Computed values

| Compound | Space group | Method | Result |
|---|---|---|---|
| CuAgAu₂ | P4/mmm | DFT-r2SCAN | bare intraband plasma frequency ħω_p 8.02 eV; unscreened plasma energy (minimum over polarisation directions) 7.93 eV; plasmonic figure of merit −ε′/ε″ at 633 nm 2.5; solar absorptance at zero transmittance 20 %; luminous transmittance of a 10 nm thick film 52 %; hyperbolic bandwidth 0.00 eV |
| SrNi4GeP2 | P4/mmm | DFT-r2SCAN | bare intraband plasma frequency ħω_p 4.38 eV; unscreened plasma energy (minimum over polarisation directions) 2.46 eV; lowest plasmon energy ħω_pl 16.43 eV; plasmonic figure of merit −ε′/ε″ at 633 nm 0.49; solar absorptance at zero transmittance 39 %; luminous transmittance of a 10 nm thick film 37 % |